Simulation summary

r²SCAN+rVV10 predicts that Rb2SnP2 (Ibam) has an E_hull of 11 meV atom⁻¹, an energy of cohesion of 2.93 eV per atom, a volumetric mass density of 3.49 g cm⁻³ and a formation energy per atom including spin-orbit coupling of -0.482 eV per atom.
r2SCAN meta-GGA gives Sc4NSe2S (P2/m) an incompressibility of 109 GPa.